Computed values

Q: What does r2SCAN+rVV10 give for Sr$_{6}$Bi$_{2}$PN [P2$_{1}$/c]?
A: The shear modulus μ is 23.8 GPa, the elastic modulus is 59.8 GPa, the negative ratio of transverse to axial strain is 0.25, the density ρ is 5.07 g/cm³, the bulk modulus of elasticity is 40.4 GPa and the A^U is 0.17.